Calculated properties

According to r²SCAN+rVV10, AuCl₂I₃Rb₆ (C2/m) has an average Bader charge of Rb of 0.83 e, an average Bader charge of Au of -0.79 e, an average Bader charge of I of -0.81 e and an average Bader charge of Cl of -0.86 e. At the DFT-r2SCAN level, Sr2Mg (P4/mmm) shows a CIE L* of 77, a CIELAB red-green coordinate a* of 11, a CIELAB b* of -6 and a CIELAB chroma of 13.